At the DFT-PBEsol level, MnNiZn4Cd2 (P4/mmm) shows a unit cell volume of 116.0 Å³ and a number of formula units Z of 1.
At the hybrid DFT (HSE06) level, Ti2MoNbC4 (P4mm) shows a unit-cell volume (8 atoms) of 82.16 Å³.
At the DFT (r2SCAN) level, Ba24Bi15O60(AsO4) (R3m) shows a unit cell volume (hexagonal axes) of 5735 Å³ and a number of formula units Z of 3.
At the hybrid DFT (HSE06) level, Pb4GeS4Se (R3m) shows a volume of the conventional unit cell (hexagonal axes, 30 atoms) of 777.1 Å³.
At the rMS-RPBEl level, Ta2TiCr3P3 (Amm2) shows a unit-cell volume of 233.9 Å³ and a number of atoms in the cell of 18.
According to hybrid DFT (HSE06), W2Ru5Ni (Amm2) has a unit-cell volume of 215.6 Å³ and a number of atoms in the cell of 16.
At the DFT (LDA) level, CdHgSe2 (P-4m2) shows a volume of the unit cell of 111.0 Å³, a number of formula units Z of 1 and a volume per atom of 27.76 Å³.
At the r2SCAN+rVV10 level, CsSc10Te12 (P2/m) shows a cell volume (23 atoms) of 683.8 Å³ and a volume per atom of 29.73 Å³.
According to EAM (force field), Ta5Al (Cmmm) (remark: doubtful: it relaxed to a cell whose proportions differ from the given one's by over 8%) has a cell volume (Z = 2) of 217.9 Å³ and a volume per atom of 18.16 Å³.
At the DFT-PBE level, WCrPN (P3m1) (remark: doubtful) shows a volume of the unit cell (8 atoms) of 90.45 Å³.
According to DFT (r2SCAN), AgAu5 (Cmmm) has a conventional cell volume of 209.6 Å³ and a number of formula units Z of 2.
At the PET-OMat-S+D3(BJ) (machine-learned potential) level, MgMnTe2 (Pmn21) (remark: not the ground state) shows a unit-cell volume (8 atoms) of 254.4 Å³ and a volume per atom of 31.81 Å³.